* U2N2Se [P-3m1]: r2SCAN meta-GGA unit-cell volume 89.55 Å³, number of atoms in the cell 5
* NbTaV [Imma]: HSE06 hybrid DFT unit-cell volume (Z = 4) 201.7 Å³